Computed values

compound	symmetry	method	energy separation ΔE to the next valence band [eV]
tetragonal NaBiWMoO8	I-4, #82	r²SCAN	0.82
trigonal Sr3Mg2Cu2As4	P-3m1, #164	r²SCAN	0.00
monoclinic C14H6F8Si	C2/c, #15	r2SCAN+rVV10	0.00
monoclinic Ba5Bi2O10	Cc, #9	r²SCAN	0.00
monoclinic CsC4O2N2H3S	C2/m, #12	r²SCAN	0.33
tetragonal Cu2AlBSe4	I-4, #82	r²SCAN	0.09
triclinic Bi2CuS3	P-1, #2	r2SCAN+rVV10	0.42
triclinic C30H22	P-1, #2	r2SCAN+rVV10	0.46
monoclinic (AsCl3)3(Cl2)	Cm, #8	r2SCAN+rVV10	0.20
rhombohedral Mg2P2Se6	R-3, #148	r2SCAN+rVV10	0.29
C8H18N2O4	P-1	r2SCAN+rVV10	0.05
rhombohedral CsH3F4	R-3c, #167	r²SCAN	0.00
trigonal Rb3Bi2Cl9	P321, #150	r2SCAN+rVV10	0.94
monoclinic BaYAgS3	P21/m, #11	r2SCAN+rVV10	0.27
Ba3GaSb3	Pnma	r2SCAN+rVV10	0.00
orthorhombic Rb8As2Se	Immm, #71	r2SCAN+rVV10	0.01